First-principles data

## HfTa2Co2CuInSn2 (P3m1)
r2SCAN, quasi-harmonic to first order, at constant pressure, with the electrons' part, if any results
heat capacity at constant pressure at 300 K (r2SCAN): 213.3 J/(mol K)